Computed values

## monoclinic BaSr3Zr4O12 in Pm
GW (G0W0 from r2SCAN) results
quasiparticle renormalization factor Z at the VBM: 0.76
spectral weight of the quasiparticle peak at the CBM: 0.82
calculated band gap in the presence of spin-orbit coupling: 5.70 eV

## monoclinic La2N2S in C2/c
GW (G0W0 from r2SCAN) results
quasiparticle renormalization factor Z at the VBM: 0.74
spectral weight of the quasiparticle peak at the CBM: 0.78

## CuHg2AlS4 in I-4
GW (G0W0 from r2SCAN) results
quasiparticle renormalization factor Z at the VBM: 0.68
spectral weight of the quasiparticle peak at the CBM: 0.76

## monoclinic Cu2In2Se3S in C2
GW (G0W0 from HSE06) results
quasiparticle renormalization factor Z at the VBM: 0.74
spectral weight of the quasiparticle peak at the CBM: 0.79

## stannite CCoTS
GW (G0W0 from r2SCAN) results
quasiparticle renormalization factor Z at the VBM: 0.68
spectral weight of the quasiparticle peak at the CBM: 0.74

## tetragonal Zr2Pd2InBi in I-42d
GW (G0W0 from r2SCAN) results
quasiparticle renormalization factor Z at the VBM: 0.75
spectral weight of the quasiparticle peak at the CBM: 0.75